Simulation summary

Ca3AlN3 [P21/c], Ca on Al's site by r2SCAN with HSE06 band edges (remark: further charges may be stable) → 300 K emission peak width (FWHM) for capture of a CBM electron by the 0 charge state 0.46 eV
α-Si3N4 [P31c], Mg on Si's site, site 6c at 0.09 0.83 0.29 by r2SCAN with HSE06 band edges (remark: further charges may be stable) → 300 K emission peak width (FWHM) for capture of a CBM electron by the -1 charge state 0.67 eV
ZnSnF6 [R-3], interstitial Zn by r2SCAN with HSE06 band edges (remark: further charges may be stable) → spectral width of the emission at room temperature (h⁺ capture, initial q = 0) 0.72 eV
N2O3Ti3 [Cmcm], interstitial titanium by r2SCAN with HSE06 band edges (remark: further charges may be stable) → spectral width of the emission at room temperature (h⁺ capture, initial q = +3) 0.53 eV